DFT results

- SrAl2ZrO6 (R32, No. 155): rigid-ion Morse (force field) cell volume V (hexagonal axes, Z = 3) 311.9 Å³
- Zr2AlSi (Amm2, No. 38): r²SCAN unit cell volume 150.2 Å³, number of atoms in the cell 8, volume per atom 18.78 Å³